Computed values

Hf$_{3}$Rh$_{2}$Pd$_{2}$ (C2/m) | r²SCAN | average net Bader charge per Hf atom 1.63 e | average net Bader charge per Rh atom -1.38 e | average net Bader charge per Pd atom -1.08 e
Sr$_{2}$Ti$_{2}$O$_{5}$ (Pmmm) | r²SCAN | D(E) averaged from about 0.2 eV below to about 0.2 eV above E$_{F}$ 0.352 states/eV per atom
C16H18N4Na2O12V2 (P-1) | HSE06 | theoretical smallest valence-to-conduction band separation at the same k-point 2.42 eV | theoretical band gap with SOC 2.42 eV
RbAgYCl$_{5}$ (C2/c) | r2SCAN+rVV10 | conduction-band effective mass at 11° from [101] 0.52 m0 | b-axis electron effective mass 0.72 m0 | conduction-band effective mass at 20° from [10$\bar{1}$] 1.1 m0
RbGeI$_{3}$ (rubidium germanium triiodide) (P2$_{1}$2$_{1}$2$_{1}$) | r2SCAN+rVV10 | B/G ratio 1.58 | longitudinal speed of sound 2.27 km/s | S-wave velocity V$_{S}$ 1.33 km/s | Debye sound velocity v$_{D}$ 1.47 km/s | Debye temperature T$_{D}$ 130 K | minimum lattice thermal conductivity 0.24 W/mK
Cd8Te7Se (F-43m), Se on Cd's site, site 16e at 0.13 0.13 0.13 | HSE06 (remark: further charges may be stable) | emission bandwidth at 300 K for electron capture by a center of charge +1 0.38 eV
3C-carborundum, Ca diffusing interstitially, q = +2 | r²SCAN (remark: this method missed its lab check) | three-dimensional diffusion barrier 1.53 eV
Pt$_{2}$FeAl (I4/mmm) | r²SCAN | magnetic moment on the platinum atom 0.19 μ_B | magnetic moment on the iron atom 3.18 μ_B | magnetic moment on the aluminum atom -0.05 μ_B